Hf2MoCr3 [R-3m, rhombohedral] by r2SCAN → average atomic basin volume of hafnium from Bader analysis 14.9 Å³, average atomic basin volume of molybdenum from Bader analysis 20.5 Å³, average atomic basin volume of chromium from Bader analysis 15.0 Å³
L12-ordered Fe3Pt by MS-B86bl → density of states N(E) averaged over approximately E_F ± 0.2 eV 1.037 states/eV per atom, average electron speed at the Fermi level 3.137 10⁵ m/s, electron spin polarization in an energy window around E_F -70.73 %, maximum spin magnetic moment on a single atom 2.895 μB [experiment: ordered moment 2.7 μB (Cu3Au type, for Fe, 4.2 K, atomically ordered)]
Ca3TeSe2 [P63/mmc, hexagonal] by r²SCAN+rVV10 → E_form -2.17 eV per atom
KYb(CO3)2 [C2/c, monoclinic] by r2SCAN → elastic stiffness constant C11 102 GPa, elastic stiffness constant C12 93.4 GPa, elastic stiffness constant C13 33.1 GPa, elastic stiffness constant C22 139 GPa, elastic stiffness constant C23 15.8 GPa, elastic stiffness constant C33 86.4 GPa
RuIr5 [P4/mmm], (110) surface, 7.6 Å film by LDA (remark: doubtful: it includes the strain energy of another functional's geometry) → surface energy σ 3.90 J m-2
LaBS3 [P21/m, monoclinic], T = 300 K by r2SCAN → median group velocity of heat-carrying phonons along the direction of lowest thermal conductivity 1.3 km/s, median relaxation time τ of the heat carriers in the most thermally resistive direction 4.6 ps
ScF3 [Pm-3m], Ti on Sc's site, in the growth that favours it most by r²SCAN with HSE06 band edges → defect formation energy E^f for a mid-gap Fermi level -1.06 eV
NaK3Br4 [Cmmm, orthorhombic] by AM05 → hole effective mass m_h* harmonically averaged over directions 1.286 mₑ
Rb2CrO3 [C2/c, monoclinic] by r²SCAN + spin-orbit coupling → total spin magnetisation (μ₀M_spin) 0.23 T
hexagonal CdS, (11-20)-oriented surface, top layer CdS, then CdS by r²SCAN+rVV10 → out-of-plane displacement of outer cadmium atoms (positive away from the slab centre) -0.45 angstrom, out-of-plane displacement of outer sulfur atoms (positive away from the slab centre) 0.15 angstrom
Ba6RhP2I3 [C2/m, monoclinic] by HSE06 → calculated direct band gap 1.97 eV, calculated SOC-corrected band gap 1.92 eV, calculated E_g^dir (with SOC) 1.96 eV
InGa3As4 [Pm, monoclinic] by evGW0@r²SCAN → calculated minimum direct band gap 0.942 eV [experiment: In0.25Ga0.75As (alloy, F-43m): band gap 1.18 eV (film, strained on GaAs, optical measurement)]
Ca6N3IF2 [P-3m1, trigonal] by r2SCAN → occupation n_2p per N atom 4.9, N 2p-band center vs. VBM (occupied states) -0.68 eV, occupation n_5p per I atom 5.7, I 5p-band center vs. VBM (occupied states) -3.10 eV, occupation n_2p per F atom 5.8, F 2p-band center vs. VBM (occupied states) -6.28 eV
Cu3Au-type TiZn3 by r2SCAN → phonon contribution to the Helmholtz free energy (T = 50 K) 30 meV per atom, phonon contribution to the Helmholtz free energy (T = 100 K) 26 meV per atom, phonon contribution to the Helmholtz free energy (T = 200 K) 8 meV per atom, phonon contribution to the Helmholtz free energy (T = 298 K) -22 meV per atom, phonon contribution to the Helmholtz free energy (T = 600 K) -156 meV per atom, phonon contribution to the Helmholtz free energy (T = 1000 K) -393 meV per atom
SrBi2As2 [R-3m] by r²SCAN+rVV10 → spectral position of the reflectivity minimum 680 nm, reflectance at the local minimum of the reflection spectrum 36 %
ZnH2C4O4 [C2/c, monoclinic] by r2SCAN → specific isochoric heat capacity c_v at T = 298 K 0.767 J/g·K
Y2Zn7In [P-4m2, tetragonal] by r2SCAN (remark: metallic, and in good metals electrons carry most of the heat) → Pugh's ductility index (B/G) 2.17, longitudinal wave speed c_L 4.45 km/s, S-wave velocity V_S 2.38 km/s, mean sound velocity v_m 2.66 km/s, Debye temperature T_D 299 K, theoretical minimum κ_L 0.73 W/m-K
BaRh6Ge4 [P-6m2, hexagonal] by r2SCAN → bulk elastic modulus 169 GPa
NbPd2 [Immm, orthorhombic], -1% (100) biaxial strain by rVV10 → atomic volume 16.2 A^3/atom
CuPS [Pnma, orthorhombic], carbon on the phosphorus site (C_P), site fraction 1/8 by HSE06 → substitutional energy 2.86 eV
SrPt2Au3 [P6/mmm, hexagonal] by r2SCAN → mean imaginary part of the interband dielectric function from 800 to 2500 nm 27
InVO4 [Pnc2, orthorhombic] by PBEsol+DMFT → maximum long-time d-shell magnetic moment in the paramagnetic phase 0.000 μB, maximum equal-time d-shell moment 1.466 μB
YC2 [C2/m, monoclinic] by r2SCAN → phonon contribution to the Helmholtz free energy (T = 50 K) 87 meV per atom, phonon contribution to the Helmholtz free energy (T = 100 K) 86 meV per atom, phonon contribution to the Helmholtz free energy (T = 200 K) 78 meV per atom, phonon contribution to the Helmholtz free energy (T = 298 K) 63 meV per atom, phonon contribution to the Helmholtz free energy (T = 600 K) -16 meV per atom, phonon contribution to the Helmholtz free energy (T = 1000 K) -173 meV per atom
Cs2Ti2S9 [R3] by r²SCAN+rVV10 → E_hull 4 meV per atom, cohesive energy E_c 4.16 eV per atom, density 3.09 g/cm³
KSb [P21/c, monoclinic], tin on the antimony site (Sn_Sb), lattice site 4e (0.32, 0.17, 0.62), growth environment where the defect forms most readily by r²SCAN+rVV10 with HSE06 band edges → defect formation energy of the +1 charge state for E_F at the valence band edge 0.53 eV, defect formation energy of the 0 charge state for E_F at the valence band edge 0.53 eV, defect formation energy of the -1 charge state for E_F at the valence band edge 1.27 eV
La2Mg4CoIr [Amm2, orthorhombic] by r2SCAN → antiferromagnetic ordering temperature 154 K, magnetic transition temperature from mean-field theory (MFT) 281 K, Curie-Weiss temperature θ_CW 277 K, energy width of the spin-wave spectrum 151 meV
MoSi2(110)/1L-MoSi2N4 contact by r²SCAN+rVV10 → W_ad (unrelaxed) 0.398 J m-2, interfacial separation d_int 3.47 angstrom, contact work function 4.16 eV, vacuum-level shift ΔE_vac upon sheet adsorption -0.458 eV
TiPd3Au4 [Immm, orthorhombic] by r2SCAN → DOS(E_F) 0.37 per eV per atom
La6In2CO [Fm-3m] by r2SCAN → reflectivity (450 nm) 48 %, reflectivity (550 nm) 48 %, reflectivity (633 nm) 57 %, reflectivity (650 nm) 57 %
LiSbS2 [C2/c, monoclinic], 121Sb Mössbauer spectrum by r2SCAN → isomeric shift of Sb referred to InSb -5.54 mm/s, Sb quadrupole coupling constant 9.48 mm/s, electric field gradient V_zz at Sb -21.6 ×10²¹ V/m², EFG asymmetry parameter η at the Sb site 0.87
β-Na2S2 [P63/mmc, hexagonal] by r2SCAN → bulk elastic modulus 28 GPa
Zn2SiO4-IV, interstitial oxygen (O_i) by the study of a defect (r²SCAN, against HSE06's band edges) → defect formation energy E_f (E_F at midgap, most favorable chemical potentials) 2.95 eV, ΔE_f of the interstitial (E_F at mid-gap, μ of the pure element) 1.85 eV